First-principles data

| Crystal | Space group | Functional | Result |
|---|---|---|---|
| HfMnSb | P4/nmm, tetragonal | PBEsol+DMFT | Sommerfeld coefficient γ 5.637 mJ/(mol K²) |
| Hf3Zr3RhBi2 | P-62m | r2SCAN meta-GGA | formation energy relative to the convex hull 0.0 meV/atom; crystal binding energy relative to isolated atoms 5.63 eV per atom; density of states at the Fermi energy 0.60 per eV per atom; bare linear specific-heat coefficient γb 12.78 mJ/(mol K²); D_calc 11.06 g/cm^3; formation energy per atom including spin-orbit coupling -0.479 eV per atom |